First-principles data

La3S4 (I-43d) was studied in revPBE, where its elastic stiffness c33 equals 88.3 GPa, its elastic stiffness c44 equals 23.2 GPa and its elastic stiffness c66 equals 23.2 GPa.
wurtzite CdS was studied in PBE0, where its elastic stiffness c33 equals 93.9 GPa, its elastic stiffness c44 equals 16.2 GPa and its elastic stiffness c66 equals 17.9 GPa. Measurements on CdS (P63mc) find a C33 of 91.83 GPa (B4 (α-ZnS type), 300 K), a C44 of 15 GPa (hexagonal, class 6mm) and a C66 of 16.3 GPa (wurtzite, single crystal).
trigonal AgHgBiF6 (P3) was studied in r²SCAN, where its elastic stiffness c33 equals 125.9 GPa, its elastic stiffness c44 equals 21.67 GPa, its Poisson's ratio (Hill) equals 0.388, its aggregate compressional wave velocity VP equals 3.891 km s⁻¹, its transverse acoustic velocity vT in polycrystalline form equals 1.665 km s⁻¹ and its elastic Debye temperature θD equals 234.9 K.